r²SCAN run on Ag1 Pt3 Sr2 Zn4 in P-4m2, tetragonal finished: spectral width of the indefinite-permittivity range = 0.00 eV, mean ε2 over 800–2500 nm (interband only, no Drude term) = 38
r²SCAN run on Ag3 Ba2 In4 Pd1 in P-4m2, tetragonal finished: spectral width of the indefinite-permittivity range = 0.00 eV, mean ε2 over 800–2500 nm (interband only, no Drude term) = 37
r²SCAN run on Ba1 In2 Pt2 in P4/nmm, tetragonal finished: spectral width of the indefinite-permittivity range = 0.00 eV, mean ε2 over 800–2500 nm (interband only, no Drude term) = 35
r²SCAN run on Ba1 In6 Mg6 in Immm, orthorhombic finished: spectral width of the indefinite-permittivity range = 0.00 eV, mean ε2 over 800–2500 nm (interband only, no Drude term) = 63
r²SCAN run on BiIr4S8 in C2/m finished: spectral width of the indefinite-permittivity range = 0.33 eV, mean ε2 over 800–2500 nm (interband only, no Drude term) = 2.3
r²SCAN run on Nb12Au3Al in Pmmm finished: spectral width of the indefinite-permittivity range = 0.00 eV, mean ε2 over 800–2500 nm (interband only, no Drude term) = 68
r²SCAN run on Fe1 Pd2 Rh5 in I4/mmm, tetragonal finished: spectral width of the indefinite-permittivity range = 0.00 eV, mean ε2 over 800–2500 nm (interband only, no Drude term) = 90
r²SCAN run on Ba1 In2 Pt1 Zn1 in P4/nmm, tetragonal finished: spectral width of the indefinite-permittivity range = 0.00 eV, mean ε2 over 800–2500 nm (interband only, no Drude term) = 32
r²SCAN run on Ag1 Mn1 Zn6 in P4/mmm, tetragonal finished: spectral width of the indefinite-permittivity range = 0.00 eV, mean ε2 over 800–2500 nm (interband only, no Drude term) = 31
r²SCAN run on Ag1 Au2 Sc1 Zn2 in P-3m1, trigonal finished: spectral width of the indefinite-permittivity range = 0.00 eV, mean ε2 over 800–2500 nm (interband only, no Drude term) = 42
r²SCAN run on Al2 Ni1 Pt1 in P4/mmm, tetragonal finished: spectral width of the indefinite-permittivity range = 0.00 eV, mean ε2 over 800–2500 nm (interband only, no Drude term) = 14
r²SCAN run on Ga5 In4 Sn2 in P2/m, monoclinic finished: spectral width of the indefinite-permittivity range = 0.00 eV, mean ε2 over 800–2500 nm (interband only, no Drude term) = 97
r²SCAN run on Cu3 Ir1 Mg2 in R-3m, rhombohedral finished: spectral width of the indefinite-permittivity range = 0.00 eV, mean ε2 over 800–2500 nm (interband only, no Drude term) = 35
r²SCAN run on Mg1 Zn17 Zr1 in R3m, rhombohedral finished: spectral width of the indefinite-permittivity range = 0.00 eV, mean ε2 over 800–2500 nm (interband only, no Drude term) = 64
r²SCAN run on Ca1 Mg1 Pt2 in Pmmm, orthorhombic finished: spectral width of the indefinite-permittivity range = 0.00 eV, mean ε2 over 800–2500 nm (interband only, no Drude term) = 30
r²SCAN run on La8CoRu2 in C2/m finished: spectral width of the indefinite-permittivity range = 0.00 eV, mean ε2 over 800–2500 nm (interband only, no Drude term) = 45
r²SCAN run on LaY2MgAu4 in R-3m finished: spectral width of the indefinite-permittivity range = 0.00 eV, mean ε2 over 800–2500 nm (interband only, no Drude term) = 49
r²SCAN+rVV10 run on BaCaInN in Cmcm finished: spectral width of the indefinite-permittivity range = 0.79 eV, mean ε2 over 800–2500 nm (interband only, no Drude term) = 6.7
r²SCAN run on Ca4 Cu3 Ge1 in Pmm2, orthorhombic finished: spectral width of the indefinite-permittivity range = 0.00 eV, mean ε2 over 800–2500 nm (interband only, no Drude term) = 27
r²SCAN run on Ba1 Mg3 Rh2 in Cmcm, orthorhombic finished: spectral width of the indefinite-permittivity range = 0.00 eV, mean ε2 over 800–2500 nm (interband only, no Drude term) = 34
r²SCAN run on Al1 Au2 Sr1 in Pnma, orthorhombic finished: spectral width of the indefinite-permittivity range = 0.00 eV, mean ε2 over 800–2500 nm (interband only, no Drude term) = 40
r²SCAN run on Au2 Sr4 Zn1 in R-3m, rhombohedral finished: spectral width of the indefinite-permittivity range = 0.00 eV, mean ε2 over 800–2500 nm (interband only, no Drude term) = 26
r²SCAN run on B2 Co3 Hf1 in P6/mmm, hexagonal finished: spectral width of the indefinite-permittivity range = 0.00 eV, mean ε2 over 800–2500 nm (interband only, no Drude term) = 33
r²SCAN run on Mg1 Rh3 Sc4 in P4/mmm, tetragonal finished: spectral width of the indefinite-permittivity range = 0.00 eV, mean ε2 over 800–2500 nm (interband only, no Drude term) = 32
r²SCAN run on Mg4 Pd5 Sn1 in P4/mmm, tetragonal finished: spectral width of the indefinite-permittivity range = 0.00 eV, mean ε2 over 800–2500 nm (interband only, no Drude term) = 24
r²SCAN run on Ge2 Pd1 Ru1 Y1 in I-4m2, tetragonal finished: spectral width of the indefinite-permittivity range = 0.00 eV, mean ε2 over 800–2500 nm (interband only, no Drude term) = 30